Simulation summary

- NbCu3 [No. 129]: PET-OMat-S (machine-learned potential) lowest zone-center optical phonon frequency (negative if imaginary) 62.95 cm^-1
- PbMnC2O6 [R-3m]: SevenNet-l3i5 (machine-learned potential) lowest zone-center optical phonon frequency (negative if imaginary) -166.7 cm^-1
- CdBe6S7 [No. 160]: DFT (PBEsol) lowest zone-center optical phonon frequency (negative if imaginary) 43.40 cm^-1
- WMo2Cr [No. 216], -1.5% isotropic strain within the (001) plane: BEEF-vdW lowest zone-center optical phonon frequency (negative if imaginary) 178.3 cm^-1